Se substituting for Cl (site 2 of 3) in MoSCl3 (P-1) (1 in 24) was studied in rVV10, where its substitution energy equals 1.18 eV.
A substitutional S impurity at the N site in Zr₂N₂Se (P6₃/mmc, hexagonal) (in the growth that favours it most) was studied in r2SCAN with HSE06 band edges, where its formation energy with Fermi level in mid gap equals 1.29 eV.